First-principles data

## LaSbS2Br2 in P21/c, no. 14
DFT (PBEsol) results
unit-cell volume: 1309 Å³
number of formula units Z: 8

## AlB3Sb4 in C2/m
PBE+D3(BJ) results
unit cell volume (Z = 4): 636.0 Å³

## Pb2ZrTiO6 in Amm2
AM05 results
remark: doubtful
unit cell volume (20 atoms): 271.1 Å³
volume per atom: 13.56 Å³

## brookite (titania)
CHGNet 0.3.0 (machine-learned potential) results
unit cell volume (Z = 8): 265.1 Å³
volume per atom: 11.05 Å³

## TaSc2FeS6 in P21/m, no. 11
r2SCAN+rVV10 results
unit-cell volume (20 atoms): 391.2 Å³

## CdPoO3 in Cc
DFT (PBEsol) results
cell volume (Z = 4): 293.2 Å³
volume per atom: 14.66 Å³

## Sn5Sc6 in Ibam, no. 72
r2SCAN meta-GGA results
cell volume V (44 atoms): 1028 Å³

## HgAu2Cs2 in Cm, no. 8
optB86b-vdW results
conventional cell volume (Z = 2): 390.2 Å³

## NaYW2O8 in I-4
MS-B86bl results
cell volume: 317.7 Å³
number of atoms in the cell: 24
volume per atom: 13.24 Å³

## tungsten mononitride in P63mc, no. 186
PET-OMat-S (machine-learned potential) results
unit cell volume: 163.8 Å³
number of atoms in the cell: 16

## Al2NbTi3N2 in P3m1, no. 156
PET-MAD-S 1.6 (machine-learned potential) results
conventional cell volume (8 atoms): 107.0 Å³

## BeTi3B5 in Imma, no. 74
r2SCAN meta-GGA results
cell volume V: 321.5 Å³
number of formula units Z: 4

## HgCu2SiSe4 in I-42m, no. 121
OFR2 results
unit cell volume: 354.6 Å³
number of formula units Z: 2

## Fe3Rh4Ir2 in C2/m
r2SCAN meta-GGA results
unit cell volume (18 atoms): 241.7 Å³

## Al5Nb in P6322, no. 182
rSCAN results
cell volume (Z = 2): 192.1 Å³

## YTlTe2 in I4/mcm, no. 140
r2SCAN meta-GGA results
unit cell volume (16 atoms): 577.8 Å³
volume per atom: 36.11 Å³